- Ar(111) (Fm-3m) on V2O5(001) (P21/m): r2SCAN+rVV10 with HSE06 band edges valence band discontinuity ΔEv (positive if higher in the film) -1.17 eV, conduction band discontinuity ΔEc (positive if higher in the film) 6.41 eV
- Sb4(P2Se6)3 (space group #14), As_Se, 4e site (0.16, 0.65, 0.11): r2SCAN+rVV10 with HSE06 band edges emission FWHM at 300 K for electron capture in charge state 0 0.38 eV
- Y3Au2Zn3 (space group #63): DFT (r2SCAN) width of the energy range where the principal components of Re ε differ in sign 0.00 eV, mean imaginary part of the interband dielectric function from 800 to 2500 nm 50
- BaTe(100) (Fm-3m) with a Tm(10-10) (P63/mmc) overlayer: r2SCAN+rVV10 (remark: this method failed a lab check: work of separation) W_sep 0.831 J/m2